Computed values

When BiSc2NaO6 (space group R3, no. 146) is calculated with r²SCAN+D3(BJ)-ATM, the minimum optical phonon frequency ω_min at the Γ point (imaginary modes negative) is 151.3 cm⁻¹, the direction-averaged optical dielectric constant is 4.454, the n_∞ (orientational average) is 2.111 and the Δn (n_e − n_o) is -0.081.